DFT results

formula & space group & system & method & remark & result \\
\hline
tetragonal Ta$_{3}$W$_{2}$V & P4/mmm & - & SevenNet-l3i5 (machine-learned potential) & - & E$_{form}$ -0.15 eV per atom \\
monoclinic TiAu$_{6}$Ag & C2/m & - & GGA-PBEsol & - & E$_{form}$ -0.20 eV per atom \\
monoclinic Ba$_{4}$SiF$_{4}$ & C2/m & - & DFT-LDA & - & DOS within ~0.2 eV of E$_{F}$ 0.220 states/eV per atom \\
Sc2Pd2Ge & C2/c & - & r²SCAN & - & interband contribution to ε$_{2}$ at 0.5 eV 51; interband contribution to ε$_{2}$ at 0.75 eV 41; interband contribution to ε$_{2}$ at 1 eV 38; interband contribution to ε$_{2}$ at 1.25 eV 35; interband contribution to ε$_{2}$ at 1.5 eV 27; interband contribution to ε$_{2}$ at 2 eV 17 \\
monoclinic K$_{2}$MnU$_{2}$Te$_{6}$ & C2/m & - & r2SCAN+rVV10 & - & N(E$_{F}$) with SOC 0.21 per eV per atom \\
tetragonal Sc$_{4}$Mg & I4/mmm & - & r²SCAN & - & mean atomic volume 24.7 Å3/atom \\
monoclinic Y$_{6}$PtGe$_{2}$Se$_{3}$ & C2/m & - & r2SCAN+rVV10 & - & V$_{zz}$(Ge) 2.04 ×10²¹ V/m²; asymmetry parameter η of the Ge EFG tensor 0.31; unsigned quadrupole coupling constant (QCC) of Ge 9.67 MHz; highest NQR transition frequency for Ge 1.60 MHz \\
rhombohedral Ca$_{3}$Ta$_{4}$O$_{12}$F$_{2}$ & R$\bar{3}$m & - & r²SCAN & - & E$_{form}$ -3.41 eV per atom \\
K2CeI5Br & Cm & - & GGA-PBEsol & - & E$_{form}$ -1.54 eV per atom \\
Y3TiO6 & Ia-3 & - & r2SCAN+U & - & density ρ 4.90 g/cm3; formation energy with respect to competing phases 53 meV per atom \\
non-crystalline La$_{40}$O$_{60}$ (at.%) & - & hydrogen at the oxygen position & HSE & this method missed its lab check; a learned potential made the glass & trap level σ over sites (vertical transition 0 → +1, energies from E$_{v}$) 0.13 eV \\
Ti6Ni7Zn16 & Fm-3m & - & r²SCAN & metallic, and in good metals electrons carry most of the heat & ratio of bulk to shear moduli (K/G) 2.55; P-wave velocity V$_{P}$ 5.31 km s⁻¹; S-wave velocity V$_{S}$ 2.70 km s⁻¹; average sound velocity 3.02 km s⁻¹; Debye temperature 377 K; minimum lattice thermal conductivity 1.0 W/m-K \\
tetragonal CdAu$_{2}$O$_{4}$ & I4$_{1}$/a & - & r2SCAN+SOC & - & E$_{g}$ (r2SCAN+SOC) 1.75 eV \\
orthorhombic MoRhIr$_{2}$ & Ama2 & - & r²SCAN & - & ρ × λ (worst axis) 10.8 ×10⁻¹⁶ Ω m² \\
monoclinic Y$_{3}$Ir$_{2}$Si$_{4}$ & C2/m & - & r²SCAN & - & average atomic basin volume of yttrium from Bader analysis 15.2 Å3; average atomic basin volume of iridium from Bader analysis 24.5 Å3; average atomic basin volume of silicon from Bader analysis 18.5 Å3 \\
NbO2F & Imma & - & r2SCAN shifted to the HSE06 gap & - & photon energy at which the direct absorption coefficient reaches 1 μm⁻¹ 3.61 eV; calculated optical absorption onset relative to E$_{g}$ 0.12 eV; photon energy at which the direct absorption coefficient reaches 10 μm⁻¹ 4.09 eV; coefficient of direct absorption for 589 nm light 0.00 per μm; ideal solar cell efficiency η (thickness L = 0.5 μm, direct absorption) 0.8 % \\